r2SCAN+rVV10 gives a-Y0.45Ta0.24Ti0.22Sc0.09O1.85 (remark: a learned potential made the glass) a harmonic cV at 100 K of 0.173 J/g·K, a harmonic cV at 150 K of 0.264 J/g·K, a harmonic cV at 200 K of 0.335 J/g·K, a harmonic cV at 250 K of 0.386 J/g·K, a harmonic cV at 300 K of 0.423 J/g·K and a harmonic cV at 400 K of 0.471 J/g·K.
r2SCAN gives FeCoNi2 (No. 139) a bare plasma frequency ωpl of 6.45 eV, a root-mean-square Fermi velocity of 5.36 ×10⁵ m/s, an electrical resistivity times electron MFP of 8.47 ×10⁻¹⁶ Ω m², a smallest intraband plasma frequency of 6.26 eV, a largest principal value of ωp of 6.82 eV and a resistivity scaling figure of merit ρλ for the best axis of 7.28 ×10⁻¹⁶ Ω m².
PBEsol predicts that FeNi9Cu2 (No. 123) has a magnetic moment per atom of 0.61 μB per atom.
r2SCAN's bands fitted to HSE06's (with spin-orbit coupling) predicts that CuPt-ordered Ga0.5Al0.5As has a HSE06+SOC band gap of the bands used of 1.81 eV.
r2SCAN predicts that YNiAl3 (No. 62) has a N(EF) of 0.37 per eV per atom.
r2SCAN with HSE06 band edges predicts that the Ta_Sr defect in tausonite (SrTiO3) (remark: further charges may be stable; The perfect crystal gains by a distortion that a defect or a carrier set off in another calculation, so it is probably unstable at 0 K, and these numbers are for the undistorted form) has a (3+/2+) thermodynamic transition level below the conduction band edge of 0.19 eV.
r2SCAN gives Ag4InP10 (No. 160) a bulk modulus of 68 GPa.
r2SCAN predicts that Ba5YO6 (No. 12) has an orbital-resolved DOS at EF for Ba 5d (eV⁻¹ per Ba atom) of 0.34, an orbital-resolved DOS at EF for Y 4d (eV⁻¹ per Y atom) of 0.083 and an orbital-resolved DOS at EF for O 2p (eV⁻¹ per O atom) of 0.015.